Computed values

| compound | space group | theory | result |
|---|---|---|---|
| ZnAsF5 | C2/c | r2SCAN | hole effective mass along a direction 5° from [101] 1.2 mₑ; hole effective mass along a direction 4° from [10−1] 6.1 mₑ; hole effective mass along b 19 mₑ |
| In(SeH)Se | Pc | r2SCAN+rVV10 | m_h* along c 0.58 mₑ; hole effective mass along b 0.87 mₑ; hole effective mass along a* 5.5 mₑ |
| C7H14Cl2O3 | Pmn2_1 | r2SCAN+rVV10 | m_h* along c 0.70 mₑ |
| C8H8N2O4 | P-1 | r2SCAN+rVV10 | m_h* (8° from b) 9.6 mₑ; hole mass 11° off the bc-plane normal 22 mₑ; hole effective mass m_h* at 9° from the (001) normal 42 mₑ |
| CsF3 | R-3m | r2SCAN | m_h* (ab plane) 8.8 mₑ; m_h* along c 14 mₑ |
| K2Cr2SnO6 | C2/m | r2SCAN+U | hole effective mass at 3° from the a axis 7.0 mₑ; hole effective mass along b 19 mₑ; hole effective mass m_h* at 3° from the (001) normal 27 mₑ |
| LiAcCd2O4 | Cmcm | r2SCAN | m_h* along c 0.75 mₑ; hole effective mass along a 3.1 mₑ; hole effective mass along b 27 mₑ |
| C13H10CuN2O4 | P21 | r2SCAN+rVV10 | hole effective mass along a direction 6° from [101] 11 mₑ; hole effective mass at 25° from the a axis 38 mₑ; hole effective mass along b 48 mₑ |
| Ba3In2TeO9 | P-3m1 | r2SCAN | m_h* (ab plane) 2.1 mₑ |
| glaserite-type K3ScV2O8 | - | r2SCAN | m_h* (ab plane) 2.8 mₑ; m_h* along c 3.1 mₑ |
| C20H20S4Sn | I-4 | r2SCAN+rVV10 | m_h* (ab plane) 21 mₑ; m_h* along c 29 mₑ |
| K2MoI4Cl2 | C2/m | r2SCAN+U+rVV10 | hole effective mass along b 0.58 mₑ; m_h* along c 0.75 mₑ; hole effective mass along a* 6.4 mₑ |
| K2Ag2NpSe4 | C2/m | r2SCAN+rVV10 | hole effective mass along b 0.41 mₑ; hole effective mass at 6° from the a axis 3.4 mₑ; hole effective mass m_h* at 6° from the (001) normal 14 mₑ |
| SbSeI | P2_1/m | r2SCAN+rVV10 | hole effective mass along a direction 3° from [101] 0.72 mₑ; hole effective mass along b 1.1 mₑ; hole effective mass along a direction 7° from [10−1] 2.2 mₑ |
| Mg3(PO4)2·22H2O | P-1 | r2SCAN+rVV10 | hole effective mass at 2° from the a axis 26 mₑ |
| Rb2AuAsS4 | P21/m | r2SCAN+rVV10 | hole effective mass along b 0.47 mₑ; hole effective mass along a 3.1 mₑ; out-of-plane hole effective mass (⊥ ab) 23 mₑ |